Calculated properties

crystal & space group & case & theory & remark & electronic specific-heat coefficient γ [mJ/(mol K²)] & expt. \\
\hline
tetragonal BaCoNiP$_{2}$ & I$\bar{4}$m2, no. 119 & - & PBEsol+DMFT & - & 11.885 & - \\
Ta2NbC3 & P4/nmm & - & PBEsol+DMFT & - & 4.140 & - \\
tetragonal GeNb$_{2}$GaSb$_{2}$ & P$\bar{4}$m2, no. 115 & - & PBEsol+DMFT & - & 5.178 & - \\
cubic CrRuFeGa & F$\bar{4}$3m, no. 216 & with the lattice vectors of CrRuFeAl & PBEsol+DMFT & - & 28.116 & - \\
cubic Mo$_{3}$As & Pm$\bar{3}$n, no. 223 & - & PBEsol+DMFT & - & 5.748 & - \\
Y3CoInS7 & P63 & - & PBEsol+DMFT & doubtful: the run may have ended in a false, metastable or unconverged electronic or spin state & 49.15 & - \\
tetragonal Ti$_{4}$MoC$_{4}$ & I4/m, no. 87 & - & PBEsol+DMFT & - & 10.197 & - \\
orthorhombic HfZr$_{2}$CoNi$_{2}$Al$_{3}$ & Amm2, no. 38 & +2% biaxial strain parallel to (001), zero out-of-plane strain & PBEsol+DMFT & - & 16.542 & - \\
rock-salt VC & Fm-3m & - & PBEsol+DMFT & - & 3.094 & Sommerfeld coefficient 3.14 mJ/(mol K²) (nearly stoichiometric, composition closest to 1:1) \\
tetragonal MgTaRh$_{2}$ & P4/mmm, no. 123 & with the lattice vectors of MgWRh$_{2}$ & PBEsol+DMFT & - & 7.640 & - \\
orthorhombic RuIr$_{5}$ & Cmmm, no. 65 & - & PBEsol+DMFT & - & 13.062 & - \\
CuFe2Se4 & C2/m & - & PBEsol+DMFT & - & 34.846 & - \\
hexagonal W$_{2}$V$_{3}$C$_{5}$ & P$\bar{6}$m2, no. 187 & - & PBEsol+DMFT & - & 20.87 & - \\
orthorhombic ScHf$_{4}$Ti & Amm2, no. 38 & -2.4% biaxial strain parallel to (100) & PBEsol+DMFT & - & 10.950 & - \\
orthorhombic VWAsP(100) slab & Pmn2$_{1}$, no. 31 & thickness t = 9.8 Å & PBEsol+DMFT & - & 8.220 & - \\
cubic Zr$_{6}$PtPd & Pm$\bar{3}$, no. 200 & - & PBEsol+DMFT & - & 24.160 & - \\